Simulation summary

Calculations on Rb₂TiF₈ [C2/m] with DFT-r2SCAN yield an average partial charge on rubidium by Bader partitioning of 0.93 e, an average partial charge on titanium by Bader partitioning of 2.53 e and an average partial charge on fluorine by Bader partitioning of -0.55 e.
Calculations on Ca₂Zn₃AlGe₄ [P4̄m2] with DFT-r2SCAN yield an average partial charge on calcium by Bader partitioning of 1.42 e, an average partial charge on zinc by Bader partitioning of 0.04 e, an average partial charge on aluminum by Bader partitioning of 1.54 e and an average partial charge on germanium by Bader partitioning of -1.12 e.
Calculations on Mg2Pd2InGa [Pmc21] with DFT-r2SCAN yield an average partial charge on magnesium by Bader partitioning of 1.53 e, an average partial charge on palladium by Bader partitioning of -1.65 e, an average partial charge on indium by Bader partitioning of 0.32 e and an average partial charge on gallium by Bader partitioning of -0.09 e.
Calculations on AsIF₃ [Pc] with r²SCAN+rVV10 yield an average partial charge on arsenic by Bader partitioning of 2.06 e, an average partial charge on iodine by Bader partitioning of 0.04 e and an average partial charge on fluorine by Bader partitioning of -0.70 e.
With DFT-r2SCAN, we obtain for V₂Rh₅Ga [Pbam] an average partial charge on vanadium by Bader partitioning of 1.27 e, an average partial charge on rhodium by Bader partitioning of -0.60 e and an average partial charge on gallium by Bader partitioning of 0.47 e.
Calculations on Mn₂FeNi [I4̄m2] with DFT-r2SCAN yield an average partial charge on manganese by Bader partitioning of 0.33 e, an average partial charge on iron by Bader partitioning of -0.05 e and an average partial charge on nickel by Bader partitioning of -0.62 e.
With DFT-r2SCAN, we obtain for BaMgAg₂Zn₂ [P3̄m1] an average partial charge on barium by Bader partitioning of 1.25 e, an average partial charge on magnesium by Bader partitioning of 1.53 e, an average partial charge on silver by Bader partitioning of -1.02 e and an average partial charge on zinc by Bader partitioning of -0.37 e.
Calculations on Li₂MgPd₂In₂ [R3̄m] with DFT-r2SCAN yield an average partial charge on lithium by Bader partitioning of 0.85 e, an average partial charge on magnesium by Bader partitioning of 1.58 e, an average partial charge on palladium by Bader partitioning of -1.37 e and an average partial charge on indium by Bader partitioning of -0.28 e.
Calculations on Rb₃Pb₂PaS₆ [C2/m] with r²SCAN+rVV10 yield an average partial charge on rubidium by Bader partitioning of 0.80 e, an average partial charge on lead by Bader partitioning of 1.07 e, an average partial charge on protactinium by Bader partitioning of 2.34 e and an average partial charge on sulfur by Bader partitioning of -1.15 e.
With r²SCAN+U, we obtain for Cs3Mn4P12O36 [Cm] an average partial charge on cesium by Bader partitioning of 0.93 e, an average partial charge on manganese by Bader partitioning of 1.74 e, an average partial charge on phosphorus by Bader partitioning of 3.87 e and an average partial charge on oxygen by Bader partitioning of -1.56 e.
Calculations on TiNbNi₆ [P6̄m2] with DFT-r2SCAN yield an average partial charge on titanium by Bader partitioning of 1.49 e, an average partial charge on niobium by Bader partitioning of 1.28 e and an average partial charge on nickel by Bader partitioning of -0.46 e.
Calculations on LaPdZn [P6̄2m] with DFT-r2SCAN yield an average partial charge on lanthanum by Bader partitioning of 1.41 e, an average partial charge on palladium by Bader partitioning of -1.22 e and an average partial charge on zinc by Bader partitioning of -0.19 e.